With r²SCAN+rVV10, we obtain for KSbTe2 (I4/mcm, no. 140) a net magnetic moment of 0.00 μB per formula unit.
Calculations on Co2HgO4 (Fd-3m, no. 227) with r2SCAN yield a magnetic moment of 0.00 μB per formula unit.
Calculations on Bi2CsInSb2 (Pnma, no. 62) with r2SCAN yield a net moment of 0.00 μB/formula unit.
With PBEsol+SOC, we obtain for Fe7Ni5Pt2 (P4/mmm, no. 123) (remark: another spin order may be lower) a total magnetic moment per formula unit of 22.34 μB.
With r²SCAN+rVV10, we obtain for monoclinic niobium(IV) telluride (C2/m, no. 12) a net moment of 0.00 μB/formula unit.
With r2SCAN, we obtain for B2MgNi2 (C2/c, no. 15) a net magnetic moment of 0.00 μB/formula unit.
With r2SCAN, we obtain for YFe6Ga6 (Immm) a net magnetisation per formula unit of 13.1 Bohr magnetons.
Calculations on Bi3La4 (I-43d, no. 220) with r2SCAN yield a total magnetic moment per formula unit of 2.69 μB.
With r²SCAN+rVV10, we obtain for As2Cd2Ra (I4/mmm, no. 139) a total spin moment per formula unit of 0.00 μB.
Calculations on Si2Te3 (silicon sesquitelluride) (C2/m, no. 12) with r²SCAN+rVV10 yield a net magnetisation per formula unit of 0.00 Bohr magnetons.
With r2SCAN, we obtain for ReTcZr (R3m, no. 160) a net magnetisation per formula unit of 0.00 Bohr magnetons.
Calculations on MgMnI4 (R-3m) with r²SCAN+U+rVV10 yield a total spin moment of 5.00 μB/formula unit.